Calculated properties

Li$_{4}$CeY$_{3}$Se$_{8}$ (space group R$\bar{3}$m) | r2SCAN meta-GGA | mean Bader basin volume (Li): 4.2 Å³ | mean Bader basin volume (Ce): 20.4 Å³ | mean Bader basin volume (Y): 15.1 Å³ | mean Bader basin volume (Se): 37.2 Å³
Y$_{6}$Ir$_{5}$Cu (space group Immm) | r2SCAN meta-GGA | mean Bader basin volume (Y): 14.1 Å³ | mean Bader basin volume (Ir): 27.2 Å³ | mean Bader basin volume (Cu): 19.9 Å³
ZrRu$_{2}$RhB (space group P4/mmm) | r2SCAN meta-GGA | mean Bader basin volume (Zr): 12.7 Å³ | mean Bader basin volume (Ru): 16.7 Å³ | mean Bader basin volume (Rh): 16.7 Å³ | mean Bader basin volume (B): 6.2 Å³
Mg$_{2}$Ni$_{2}$Ge$_{3}$ (space group C2/m) | r2SCAN meta-GGA | mean Bader basin volume (Mg): 6.3 Å³ | mean Bader basin volume (Ni): 17.1 Å³ | mean Bader basin volume (Ge): 20.3 Å³